DFT results

| Compound | Space group | Theory | Unit cell volume (hexagonal axes, 24 atoms) [Å³] |
|---|---|---|---|
| Sn4C3Ge | R3m, no. 160 | DFT-LDA | 444.1 |